DFT results

1. monoclinic ordered MgSi0.5Ge0.5O3 (C2/m, No. 12): DFT (LDA) (remark: doubtful: it includes the strain energy of another functional's geometry) ΔE_mix vs. Cmcm MgSiO3 and Cmcm MgGeO3 9.544 meV atom⁻¹